Simulation summary

Calculations on a random alloy of Ga0.756Al0.244Sb (F-43m) with HSE06 yield a band gap from the valence band maximum to the conduction band edge at L of 1.21 eV, an energy gap Eg from the VBM to the CB valley at k ≈ (0.39, 0.39, 0.39) of 1.30 eV and an energy gap Eg from the VBM to the CB valley at k ≈ (0.89, 0, 0) of 1.47 eV. With PET-OMAD-S (machine-learned potential), we obtain for GaSn2Zr (I4/mmm) a V/N of 21 Å^3/atom.